{"compound": "copper magnesium aluminum telluride CuMgAlTe3", "space_group": "P2221", "method": "r2SCAN+rVV10", "total moment μ_tot [μB per formula unit]": 0.00}
{"compound": "BiAl2SbO6", "space_group": "P-4", "method": "r2SCAN", "magnetic moment [μB per formula unit]": 0.00}
{"compound": "Nb2BTe2", "space_group": "P-3m1", "method": "optB88-vdW", "net magnetisation per formula unit [Bohr magnetons]": 0.00}
{"compound": "zirconium tantalum nitride ZrTa3N6", "space_group": "P21/m", "method": "r2SCAN", "total spin moment [μB per formula unit]": 0.00}
{"compound": "Pt3Pb2Sb", "space_group": "Cmcm", "method": "r2SCAN+rVV10", "net magnetic moment [μB per formula unit]": 0.00}
{"compound": "intermetallic Ti3Ru2Pd2", "space_group": "I4/mmm", "method": "r2SCAN", "net moment per formula unit [μB]": 0.00}
{"compound": "LuOBr", "space_group": "P4/nmm", "method": "optB86b-vdW", "magnetic moment [μB/formula unit]": 0.00}
{"compound": "PbFe2TiO6", "space_group": "R3", "method": "PBE+U", "net magnetic moment [μB/formula unit]": 0.00}
{"compound": "Chevrel-phase AgMo6Se8", "method": "r2SCAN+rVV10", "magnetic moment [μB/formula unit]": 0.00}
{"compound": "intermetallic TaAu2", "space_group": "P6/mmm", "method": "r2SCAN+rVV10", "total magnetic moment per formula unit [μB]": 0.00}
{"compound": "NH4F", "space_group": "P63mc", "method": "HSE06", "net magnetisation per formula unit [Bohr magnetons]": 0.00}
{"compound": "intermetallic Mn2Ni3", "space_group": "C2/m", "method": "r2SCAN", "remark": "doubtful: the cells may be in different spin or electronic states, so their differences needn't come from the stated change; another spin order may be lower", "magnetic moment [μB/formula unit]": 6.83}
{"compound": "calcium copper hafnium sulfide Ca2Cu2HfS5", "space_group": "C2/m", "method": "r2SCAN+rVV10", "total spin moment [μB per formula unit]": 0.00}
{"compound": "Be7SiN6", "space_group": "Pm", "method": "PBE", "magnetic moment [μB/formula unit]": 0.00}
{"compound": "Y4MnFe2GaO12", "space_group": "P21/c", "method": "r2SCAN", "net magnetic moment [μB/formula unit]": 0.00}
{"compound": "K2TiTeS2", "space_group": "Cmcm", "method": "HSEsol", "magnetic moment [μB per formula unit]": 0.00}